Simulation summary

With r2SCAN, we obtain for RuCoVSi (space group F-43m) a total spin moment per formula unit of 2.0 μB.
Calculations on AuO (space group C2/m) with r2SCAN+rVV10 yield a total spin moment per formula unit of 0.00 μB.
With r2SCAN+rVV10, we obtain for NaSbI4 (space group P2/c) a total spin moment per formula unit of 0.00 μB.
With HSE06, we obtain for Zn3TeS2 (space group Cmc21) a total spin moment per formula unit of 0.00 μB.
With r2SCAN, we obtain for Hf3ON3 (space group P4/mmm) a total spin moment per formula unit of 0.00 μB.
Calculations on Pt2Co5Mn3 (space group P3m1) with r2SCAN (remark: doubtful; another spin order may be lower) yield a total spin moment per formula unit of 20.22 μB.
Calculations on Al4Cu2Co (space group R-3m) with r2SCAN+rVV10 (remark: another spin order may be lower) yield a total spin moment per formula unit of 1.00 μB.
Calculations on ZnThAsN (space group P6_3mc) with r2SCAN yield a total spin moment per formula unit of 0.00 μB.
With r2SCAN+rVV10, we obtain for CdTe (space group Pm-3n) a total spin moment per formula unit of 0.00 μB.
With r2SCAN+rVV10, we obtain for Bi2ZnRa (space group I4/mmm) a total spin moment per formula unit of 0.00 μB.
With r2SCAN, we obtain for CdAg2GeS4 (space group I-42m) a total spin moment per formula unit of 0.00 μB.
With r2SCAN, we obtain for Mn6AlB2 (space group I4/mcm) a total spin moment per formula unit of 0.00 μB.